Calculated properties

When MgCu9In2 [R-3m] is calculated with r2SCAN, the electronic density of states at the Fermi level N(EF) is 0.37 per eV per atom.